Calculated properties

ordered YMg0.5Zn1.5 (space group P-3m1); r2SCAN; imaginary dielectric function ε_2 (interband only) at 0.5 eV: 93; imaginary dielectric function ε_2 (interband only) at 0.75 eV: 44; imaginary dielectric function ε_2 (interband only) at 1 eV: 33; imaginary dielectric function ε_2 (interband only) at 1.25 eV: 22; imaginary dielectric function ε_2 (interband only) at 1.5 eV: 18; imaginary dielectric function ε_2 (interband only) at 2 eV: 20
Ag1 Br6 Na1 Pt1 (space group P-31c); r2SCAN+rVV10; distance between the nearest platinum and bromine atoms: 2.50 Å; distance between the nearest silver and bromine atoms: 2.83 Å; distance between the nearest sodium and bromine atoms: 2.85 Å
F8 Mo1 Na1 Pb2 (space group P2/m); r2SCAN+U shifted to the HSE06 gap; photon energy at which the direct absorption coefficient reaches 1 μm⁻¹: 4.00 eV; calculated absorption edge offset above E_g: 0.51 eV; photon energy at which the direct absorption coefficient reaches 10 μm⁻¹: 5.32 eV; optical absorption coefficient for vertical transitions at a wavelength of 589 nm: 0.00 per μm; ideal solar cell efficiency for a 0.5 μm thick absorber with direct absorption only: 0.1 %
Ba2AgGa4Sn3 (space group P-4m2); r2SCAN; average Bader charge of Ba: 1.27 e; average Bader charge of Ag: -0.50 e; average Bader charge of Ga: -0.21 e; average Bader charge of Sn: -0.41 e
double perovskite Sr2SmSbO6, Sm monovacancy; r2SCAN with HSE06 band edges; non-4f unpaired-electron count for net charge +3: 0.00; non-4f unpaired-electron count for net charge +1: 0.00; non-4f unpaired-electron count for net charge 0: 1; non-4f unpaired-electron count for net charge -1: 0.00; non-4f unpaired-electron count for net charge -2: 1; non-4f unpaired-electron count for net charge -3: 0.00
Rh2 Sc3 Y4 (space group C2/m); r2SCAN; D(E_F): 0.85 per eV per atom
Cu5 Ga3 Y2 (space group Ibam); r2SCAN; CIE 1976 lightness: 84; CIE 1976 a* coordinate: 2; b* value: 25; C* value in CIELAB color space: 25
Ag1 Sc1 Sr1 Te3 (space group P21/m), free holes; HSE06 with spin–orbit coupling; Seebeck coefficient S at T = 600 K and doping concentration 1e+18 cm⁻³: 508 μV/K; Seebeck coefficient S at T = 600 K and doping concentration 1e+19 cm⁻³: 315 μV/K; Seebeck coefficient S at T = 600 K and doping concentration 1e+20 cm⁻³: 153 μV/K; Seebeck coefficient S at T = 600 K and doping concentration 1e+21 cm⁻³: 51 μV/K